Computed values

melt-quenched amorphous Ge₂₄As₁₀Te₄₂Se₂₄ | r2SCAN+rVV10 (remark: a learned potential made the glass) | vibrational entropy at 300 K: 5.35 k_B per atom | zero-point energy: 23.3 meV/atom
ReNi₅Al [P4/mmm, no. 123], using the MnNi₅Al cell parameters | PBEsol+DMFT | electronic heat capacity coefficient γ: 23.051 mJ/(mol K²)